DFT results

formula	symmetry	functional	result
Ga8N7As	F-43m, No. 216	GFN1-xTB (tight binding)	conventional cell volume (64 atoms) 902.9 Å³
RuNi	R-3m, No. 166	DFT-PBEsol	unit cell volume (hexagonal axes) 72.15 Å³; number of atoms in the cell 6; volume per atom 12.03 Å³
CSi2Ge	Pmn21, No. 31	DFT (r2SCAN)	volume of the conventional unit cell 123.0 Å³; number of formula units Z 2
Al3As2Sb	P63mc, No. 186	PET-OMat-S (machine-learned potential)	volume of the conventional unit cell 308.3 Å³; number of formula units Z 2